First-principles data

Calculations on Bi7Zr10 [#162] with DFT-r2SCAN yield a ratio of absorption cross-section to particle volume for a small sphere suspended in water at wavelengths of 400 to 700 nm of 15 μm²/μm³ and a ratio of absorption cross-section to particle volume for a small sphere suspended in water at wavelengths of 700 to 1350 nm of 5.0 μm²/μm³.
With r2SCAN+rVV10, we obtain for SnGeSe3 [P-31m] a ratio of absorption cross-section to particle volume for a small sphere suspended in water at wavelengths of 400 to 700 nm of 8.3 μm²/μm³ and a ratio of absorption cross-section to particle volume for a small sphere suspended in water at wavelengths of 700 to 1350 nm of 1.9 μm²/μm³.
Calculations on Pt5PdB3 [#12] with DFT-r2SCAN yield a ratio of absorption cross-section to particle volume for a small sphere suspended in water at wavelengths of 400 to 700 nm of 16 μm²/μm³ and a ratio of absorption cross-section to particle volume for a small sphere suspended in water at wavelengths of 700 to 1350 nm of 7.2 μm²/μm³.
With r2SCAN+rVV10, we obtain for Ni3Se4 [R-3m] a ratio of absorption cross-section to particle volume for a small sphere suspended in water at wavelengths of 400 to 700 nm of 24 μm²/μm³ and a ratio of absorption cross-section to particle volume for a small sphere suspended in water at wavelengths of 700 to 1350 nm of 3.8 μm²/μm³.
Calculations on Ga2CuSrSi [#44] with DFT-r2SCAN yield a ratio of absorption cross-section to particle volume for a small sphere suspended in water at wavelengths of 400 to 700 nm of 11 μm²/μm³ and a ratio of absorption cross-section to particle volume for a small sphere suspended in water at wavelengths of 700 to 1350 nm of 7.2 μm²/μm³.
With r2SCAN+rVV10, we obtain for PdCo2La6 [#162] a ratio of absorption cross-section to particle volume for a small sphere suspended in water at wavelengths of 400 to 700 nm of 17 μm²/μm³ and a ratio of absorption cross-section to particle volume for a small sphere suspended in water at wavelengths of 700 to 1350 nm of 5.5 μm²/μm³.
With r2SCAN+rVV10, we obtain for Pd4Sr3Sb4 [#47] a ratio of absorption cross-section to particle volume for a small sphere suspended in water at wavelengths of 400 to 700 nm of 18 μm²/μm³ and a ratio of absorption cross-section to particle volume for a small sphere suspended in water at wavelengths of 700 to 1350 nm of 10 μm²/μm³.
With DFT-r2SCAN, we obtain for Rh2FeAl [P4/mmm] a ratio of absorption cross-section to particle volume for a small sphere suspended in water at wavelengths of 400 to 700 nm of 10 μm²/μm³ and a ratio of absorption cross-section to particle volume for a small sphere suspended in water at wavelengths of 700 to 1350 nm of 3.4 μm²/μm³.
With r2SCAN+rVV10, we obtain for As8Te3 [R-3m] a ratio of absorption cross-section to particle volume for a small sphere suspended in water at wavelengths of 400 to 700 nm of 6.8 μm²/μm³ and a ratio of absorption cross-section to particle volume for a small sphere suspended in water at wavelengths of 700 to 1350 nm of 2.2 μm²/μm³.
With DFT-r2SCAN, we obtain for Rh2CoCr [#139] a ratio of absorption cross-section to particle volume for a small sphere suspended in water at wavelengths of 400 to 700 nm of 10 μm²/μm³ and a ratio of absorption cross-section to particle volume for a small sphere suspended in water at wavelengths of 700 to 1350 nm of 3.0 μm²/μm³.
Calculations on ZnPtMg [#187] with DFT-r2SCAN yield a ratio of absorption cross-section to particle volume for a small sphere suspended in water at wavelengths of 400 to 700 nm of 19 μm²/μm³ and a ratio of absorption cross-section to particle volume for a small sphere suspended in water at wavelengths of 700 to 1350 nm of 4.6 μm²/μm³.
With DFT-r2SCAN, we obtain for Zn3Pt2Ge2 [#194] a ratio of absorption cross-section to particle volume for a small sphere suspended in water at wavelengths of 400 to 700 nm of 16 μm²/μm³ and a ratio of absorption cross-section to particle volume for a small sphere suspended in water at wavelengths of 700 to 1350 nm of 4.7 μm²/μm³.